* amorphous Sn79In21 oxide: r²SCAN+rVV10 (remark: a learned potential made the glass) density 6.66 g/cm3
* amorphous Sn17.4Ge7.2In5.8Zn5.8O63.8: r²SCAN+rVV10 (remark: a learned potential made the glass) density 6.17 g/cm3
* hexagonal Ce3Al: r²SCAN density 7.03 g/cm3 [experiment: density 6.342 g/cm³ (hexagonal, X-ray density)]
* amorphous copper-iridium-aluminum-zirconium (66 at.% Cu, 20 at.% Ir, 8 at.% Al and 6 at.% Zr): r²SCAN (remark: a learned potential made the glass) density 11.096 g/cm3, ΔEf -0.111 eV per atom
* KNp3O9 (No. 6): r²SCAN density 6.42 g/cm3
* NaNbI5Cl (No. 1): GGA-PBEsol density 4.553 g/cm3, average nearest-neighbour interatomic distance 2.655 Å, a-axis lattice constant 7.106 Å, unit-cell parameter b 7.261 Å, lattice parameter c 7.446 Å, ⟨dNN⟩ (Na site, 11-fold coordination) 3.690 Å
* amorphous Si29.3Ca6O64.7: r²SCAN+rVV10 (remark: a learned potential made the glass) density 2.408 g/cm3, Young's modulus 63.681 GPa, average number of nearest neighbors per cation 4.271, mean bond length ⟨d⟩ 1.790 Å, ΔEf -3.032 eV per atom
* amorphous La77Lu23 oxynitride with 14% N: r²SCAN+rVV10 (remark: a learned potential made the glass) density 6.73 g/cm3
* GdWO4Cl (C2/m): r²SCAN density 5.83 g/cm3, ΔE vs. competing phases -17 meV/atom, cohesive energy per atom 6.33 eV per atom
* Ca3Ac2Sn4 (No. 14): r²SCAN density 5.90 g/cm3, ΔE vs. competing phases -88 meV/atom, cohesive energy per atom 3.81 eV per atom
* ScHfN2 (No. 166): r²SCAN density 9.10 g/cm3, ΔE vs. competing phases -3 meV/atom, cohesive energy per atom 7.10 eV per atom, total density of states (TDOS) at EF 0.22 per eV per atom
* TbNb6Sn6 (P6/mmm): r²SCAN density 8.53 g/cm3, ΔE vs. competing phases -21 meV/atom, total density of states (TDOS) at EF 0.17 per eV per atom
* La2BiV3O12 (No. 2): r²SCAN density 5.81 g/cm3, cohesive energy per atom 6.12 eV per atom
* La3SbSe2 (No. 71): r²SCAN density 6.27 g/cm3, ΔE vs. competing phases 8 meV/atom, cohesive energy per atom 5.25 eV per atom, total density of states (TDOS) at EF 0.50 per eV per atom
* amorphous Al oxynitride with 39% N: r²SCAN+rVV10 (remark: a learned potential made the glass) density 3.06 g/cm3
* Sc2GaTiO6 (No. 73): r²SCAN+U density 4.51 g/cm3, ΔE vs. competing phases 59 meV/atom
* Lu3ScS3O4 (Amm2): HSE06 density 7.098 g/cm3, average nearest-neighbour interatomic distance 2.194 Å, a-axis lattice constant 8.023 Å, unit-cell parameter b 3.644 Å, lattice parameter c 11.69 Å, mean interatomic distance between lutetium and its 4 nearest neighbouring atoms 2.213 Å
* amorphous Al22.6Hf12.2Ti2.2O62.9: r²SCAN+rVV10 (remark: a learned potential made the glass) density 5.724 g/cm3, Young's modulus 153.811 GPa, average number of nearest neighbors per cation 5.240, mean bond length ⟨d⟩ 1.939 Å, ΔEf -3.398 eV per atom
* ThNi2Rh3 (No. 191): r²SCAN density 11.57 g/cm3, ΔE vs. competing phases 11 meV/atom, cohesive energy per atom 5.74 eV per atom, total density of states (TDOS) at EF 0.87 per eV per atom
* amorphous Zn35.7Hf9.5O54.8: r²SCAN+rVV10 (remark: a learned potential made the glass) density 6.669 g/cm3, Young's modulus 101.258 GPa, average number of nearest neighbors per cation 4.589, mean bond length ⟨d⟩ 2.018 Å, ΔEf -2.140 eV per atom
* BiIn3Te6 (No. 11): r²SCAN+rVV10 density 5.98 g/cm3, ΔE vs. competing phases 20 meV/atom, cohesive energy per atom 2.91 eV per atom
* Zn2GeTe4 (I-42m): r²SCAN density 5.46 g/cm3, ΔE vs. competing phases 13 meV/atom, cohesive energy per atom 2.61 eV per atom
* Ca3Y2Sb4 (No. 9): r²SCAN density 4.81 g/cm3, ΔE vs. competing phases 24 meV/atom, cohesive energy per atom 4.03 eV per atom
* ScTa3 (No. 12): r²SCAN density 12.35 g/cm3, ΔE vs. competing phases 48 meV/atom, cohesive energy per atom 6.93 eV per atom, total density of states (TDOS) at EF 1.16 per eV per atom
* CaGa4 (No. 139): r²SCAN density 5.34 g/cm3, ΔE vs. competing phases -26 meV/atom, cohesive energy per atom 3.11 eV per atom, total density of states (TDOS) at EF 0.15 per eV per atom
* BaZn(BO3)F (No. 174): GGA-PBEsol density 4.96 g/cm3, ΔE vs. competing phases 26 meV/atom
* jadeite (NaAlSi2O6) (C2/c): r²SCAN density 3.34 g/cm3, ΔE vs. competing phases -6 meV/atom, cohesive energy per atom 6.11 eV per atom [experiment: density 3.347 g/cm³ (clinopyroxene, 300 K)]
* Pb6Sc7Hf8N12 (P-31m): r²SCAN density 9.99 g/cm3, ΔE vs. competing phases 58 meV/atom, cohesive energy per atom 6.18 eV per atom, total density of states (TDOS) at EF 0.21 per eV per atom
* Zr11N12 (No. 166): r²SCAN density 6.93 g/cm3, cohesive energy per atom 7.08 eV per atom, total density of states (TDOS) at EF 0.099 per eV per atom
* amorphous tin-germanium-antimony-tellurium (15 at.% Sn, 50 at.% Ge, 5 at.% Sb and 30 at.% Te): r²SCAN+rVV10 (remark: a learned potential made the glass) density 5.70 g/cm3
* SnZnSe2 (I-42d): GGA-PBEsol density 5.797 g/cm3, average nearest-neighbour interatomic distance 2.559 Å, a-axis lattice constant 6.969 Å, lattice parameter c 8.068 Å, ⟨dNN⟩ (Sn site, 4-fold coordination) 2.911 Å
* RbCo5Ti5F36 (No. 2): r²SCAN+U density 2.34 g/cm3, ΔE vs. competing phases 26 meV/atom